Computed values

At the r2SCAN level, orthorhombic CuThAsSe [Pnma] shows a mass density of 8.14 g/cm³, a ΔE vs. competing phases of 86 meV/atom and a cohesive energy of the solid of 4.96 eV/atom.
At the r2SCAN+U level, orthorhombic CrLiSiO4 [Imma] shows a mass density of 4.04 g/cm³ and a ΔE vs. competing phases of 43 meV/atom.
At the r2SCAN level, hexagonal BaGe2NbN5 [P-62c] shows a mass density of 5.51 g/cm³, a ΔE vs. competing phases of 282 meV/atom, a cohesive energy of the solid of 4.89 eV/atom and a density of states at the Fermi level of 0.30 per eV per atom.
At the r2SCAN+rVV10 level, glassy zinc germanium tungsten oxide (Ge/(Zn+Ge+W) = 0.28, W/(Zn+Ge+W) = 0.2) (remark: a learned potential made the glass) shows a ρ of 5.58 g/cm³.
At the r2SCAN level, a-Zr-Fe-Nb (25 at.% Fe and 6 at.% Nb, balance Zr) (remark: a learned potential made the glass) shows a ρ of 6.869 g/cm³, a mean coordination number ⟨r⟩ of 12.387, an average bond length of 3.049 Å and an energy of formation from the elements of 0.112 eV/atom.
At the r2SCAN+U level, Dy2Mn3Sb3O14 [C2/m] shows a mass density of 6.76 g/cm³ and a ΔE vs. competing phases of 36 meV/atom.
According to r2SCAN, rhombohedral Al4InCuS8 [R3m] has a mass density of 3.48 g/cm³, a ΔE vs. competing phases of 29 meV/atom and a cohesive energy of the solid of 4.22 eV/atom.
According to r2SCAN+rVV10, monoclinic ordered KTe0.5Se1.5 [P21/c] has a mass density of 3.55 g/cm³, a ΔE vs. competing phases of 8 meV/atom and a cohesive energy of the solid of 2.91 eV/atom.
According to r2SCAN+rVV10, rhombohedral Rh2AgO4 [R-3m] has a mass density of 7.51 g/cm³, a ΔE vs. competing phases of 105 meV/atom, a cohesive energy of the solid of 4.50 eV/atom and a density of states at the Fermi level of 0.51 per eV per atom.
At the r2SCAN+rVV10 level, amorphous Hf78Zr17Al5 oxynitride with 37% N (remark: a learned potential made the glass) shows a ρ of 9.019 g/cm³, an elastic modulus (E) of 166.380 GPa, an avg. CN of cations of 6.005, an average bond length of 2.124 Å and an energy of formation from the elements of -2.919 eV/atom.
According to r2SCAN+rVV10, monoclinic RuCo2Sb4 [P21/c] has a mass density of 8.90 g/cm³, a ΔE vs. competing phases of 80 meV/atom, a cohesive energy of the solid of 4.08 eV/atom and a density of states at the Fermi level of 0.43 per eV per atom.
At the r2SCAN+rVV10 level, glassy niobium titanium tantalum oxide (Ti/(Nb+Ti+Ta) = 0.21, Ta/(Nb+Ti+Ta) = 0.13) (remark: a learned potential made the glass) shows a ρ of 4.61 g/cm³.
At the r2SCAN level, GaCr3VSe8 [R3m] shows a mass density of 5.39 g/cm³.
At the r2SCAN+rVV10 level, glassy Te-Ge (37 at.% Ge, balance Te) (remark: a learned potential made the glass) shows a ρ of 5.43 g/cm³.
According to r2SCAN+rVV10, glassy zirconium hafnium scandium tantalum oxide (Hf/(Zr+Hf+Sc+Ta) = 0.15, Sc/(Zr+Hf+Sc+Ta) = 0.14, Ta/(Zr+Hf+Sc+Ta) = 0.13) (remark: a learned potential made the glass) has a ρ of 6.33 g/cm³.
At the r2SCAN level, rhombohedral Al2Cu3Te6 [R3] shows a mass density of 5.410 g/cm³, an avg. NN distance rNN of 2.555 Å, a lattice parameter along the a axis of 7.206 Å, a cell parameter along the c axis of 20.68 Å and a mean separation ⟨d⟩ between copper and its 4 closest neighbors of 2.552 Å.
According to HSE06, tetragonal Al3RuNi5Te [P4/nmm] has a mass density of 6.73 g/cm³ and a ΔE vs. competing phases of 108 meV/atom.
At the r2SCAN+rVV10 level, glassy titanium lutetium zirconium oxide (Lu/(Ti+Lu+Zr) = 0.4, Zr/(Ti+Lu+Zr) = 0.12) (remark: a learned potential made the glass) shows a ρ of 6.422 g/cm³, an elastic modulus (E) of 117.822 GPa, an avg. CN of cations of 6.085, an average bond length of 2.101 Å and an energy of formation from the elements of -3.554 eV/atom.
According to r2SCAN, triclinic K5SiN3 [P-1] has a mass density of 1.31 g/cm³, a ΔE vs. competing phases of 56 meV/atom, a cohesive energy of the solid of 2.96 eV/atom and a density of states at the Fermi level of 0.28 per eV per atom.
At the r2SCAN level, hexagonal HfC [P63/mmc] shows a mass density of 10.71 g/cm³, a ΔE vs. competing phases of 254 meV/atom, a cohesive energy of the solid of 7.82 eV/atom and a density of states at the Fermi level of 0.07 per eV per atom. In experiments on HfC (cubic, Fm-3m), the density is 12.7 g/cm³ and the cohesive energy is 8.05 eV per atom (atomization energy from thermochemical data at 298 K).
According to r2SCAN, tetragonal AlY3Te6 [I41/amd] has a mass density of 5.00 g/cm³ and a cohesive energy of the solid of 4.31 eV/atom.
At the r2SCAN+U level, triclinic Mo13O33 [P1] shows a mass density of 4.77 g/cm³ and a ΔE vs. competing phases of 45 meV/atom.
According to r2SCAN+rVV10, glassy hafnium silicon niobium oxide (Si/(Hf+Si+Nb) = 0.4, Nb/(Hf+Si+Nb) = 0.1) (remark: a learned potential made the glass) has a ρ of 5.85 g/cm³.
According to r2SCAN, cubic CaCu3Ge2V2O12 [Pn-3] has a mass density of 5.83 g/cm³, a ΔE vs. competing phases of 62 meV/atom and a cohesive energy of the solid of 5.16 eV/atom.